Calculated properties

Compound; System; Method; Adhesion energy between the two layers [J/m2]
Te2As2S; sheet, two layers, parallel, Te over As; r2SCAN+D3(BJ); 0.338